formula; space group; case; method; remark; result
CuCrTeO6; No. 102; -; r²SCAN; -; E_form -1.34 eV per atom
Pt3Ga7; Im-3m; electrons; r2SCAN with spin–orbit coupling; The undoped crystal's own electrons and holes change the coefficient by 10 μV/K or more up to 10²¹ per cm³ at 300 K, up to 10²¹ at 600 K and up to 10²¹ at 900 K, and the second set's often at heavier doping and lower temperature too. Those values, of which some even have their sign reversed, hang on the overlap, and on giving electrons and holes the same relaxation time. HSE06 gives these bands no gap; "S (300 K, doping 1e+18 cm⁻³) -1 uV/K; S (300 K, doping 1e+19 cm⁻³) -1 uV/K; S (300 K, doping 1e+20 cm⁻³) -1 uV/K; S (300 K, doping 1e+21 cm⁻³) 1 uV/K"